DFT results

1. ZnAl$_{2}$B$_{2}$ON$_{4}$ [P2$_{1}$]: r2SCAN meta-GGA cell volume 200.0 Å³, number of formula units Z 2, volume per atom 10.00 Å³
2. orthorhombic In$_{2}$Mo$_{3}$O$_{12}$: r2SCAN meta-GGA cell volume (68 atoms) 1261 Å³
3. cubic LaGaO$_{3}$: mBEEF cell volume (Z = 1) 58.37 Å³, volume per atom 11.67 Å³
4. HgPbZn$_{2}$Te$_{4}$ [C2/m]: DFT (PBEsol) cell volume 416.4 Å³, number of atoms in the cell 16
5. Cd$_{2}$ZnHgTe$_{4}$ [Cm]: Stillinger-Weber (force field) cell volume (16 atoms) 518.7 Å³, volume per atom 32.42 Å³
6. V$_{2}$Si$_{3}$C$_{5}$ [P3m1]: MACE-MPA-0 (machine-learned potential) cell volume 109.5 Å³, number of formula units Z 1, volume per atom 10.95 Å³
7. Sn$_{2}$Pb$_{2}$SeTe$_{3}$ [Cmmm]: DFT (PBEsol) cell volume (16 atoms) 497.6 Å³
8. GdIn13Se21 [R3]: r2SCAN+rVV10 cell volume (hexagonal axes, 105 atoms) 2922 Å³
9. CaMgW2Se8 [I-4]: DFT (PBEsol) cell volume (Z = 2) 626.7 Å³, volume per atom 26.11 Å³
10. ordered Sn$_{0.45}$Ge$_{0.15}$Si$_{0.4}$ [C2]: BEEF-vdW cell volume 1120 Å³, number of atoms in the cell 40, volume per atom 28.00 Å³
11. Mg$_{2}$Y$_{3}$ [P4/mmm]: PET-MAD-S 1.6 (machine-learned potential) cell volume 290.0 Å³, number of atoms in the cell 10
12. Mg$_{4}$CdHgTe$_{6}$ [P1]: r2SCAN meta-GGA cell volume (12 atoms) 410.9 Å³, volume per atom 34.25 Å³